Simulation summary

crystal; space group; functional; remark; magnetic moment [μB per formula unit]
Tl4AlBr3Cl4; P63; r2SCAN+rVV10; -; 0.00
iron aluminum gallium oxide Fe2AlGa3O8; R-3m; AM05+SOC; not the ground state; 8.00
Rb2NaFeBr6; Fm-3m; r2SCAN; not the ground state; 5.0
CsCl-type PdMn; -; PBEsol; other calculations of this phase find no net moment; 4.40
sodium neptunium plutonium nitride Na2NpPuN4; P2/m; r2SCAN; -; 5.00
Co3Al; Cmcm; r2SCAN; -; 4.93
Fe2CoNi intermetallic; P4/mmm; vdW-DF-C09; -; 5.12
manganese niobium nitride MnNbN; P4/nmm; r2SCAN; -; 0.00